Calculated properties

Crystal & Symmetry & Functional & Remark & Result \\
\hline
Zr2Sr3O7 & I4/mmm, #139 & HSE06 & - & total magnetic moment per formula unit 0.00 μB \\
Mn3Ni4CaO12 & Im-3, #204 & r2SCAN & - & magnetic moment 15.0 μB per formula unit \\
NiCoO2 & R-3m & PBE & - & net moment per formula unit 0.00 μB \\
PdNi & R-3m & PBEsol & - & net moment 1.02 μB/formula unit \\
FeSr2SbO6 & Fm-3m, #225 & r²SCAN+U & - & magnetic moment per formula unit 0.00 μB \\
CuPt3O4 & Cmmm & r2SCAN & the magnetic order is undecided & total magnetic moment per formula unit 0.54 μB \\
Ir2TeI4 & P-1, #2 & r²SCAN+D4 & - & total magnetic moment 0.00 μB per formula unit \\
Ni3Y & I-42d, #122 & r2SCAN & - & net moment per formula unit 0.7 μB \\
Mg6SbAsN2 & Pmma, #51 & r²SCAN+rVV10 & - & total magnetic moment 0.00 μB per formula unit \\
WMnB & P4/mbm, #127 & HSE06 & doubtful; another spin order may be lower & magnetic moment 3.84 μB/formula unit \\
zircon-type holmium(III) arsenate & - & PBEsol & other calculations of this phase find no net moment & magnetic moment per formula unit 4.00 μB \\
Zr3GaN2 & P6_3/mmc, #194 & r2SCAN & - & total magnetic moment 0.00 μB per formula unit \\
MnVBi2 & P-3m1 & PBEsol & another spin order may be lower & total magnetic moment 5.41 μB/formula unit \\
inverse spinel cupric ferrite & Imma, #74 & r2SCAN & - & magnetic moment 1.00 μB per formula unit \\
C15 Laves phase Ir2Ce & - & revPBE & - & net moment 0.00 μB/formula unit \\
TaHgTlF6 & F-43m, #216 & r2SCAN & - & magnetic moment 0.00 μB per formula unit \\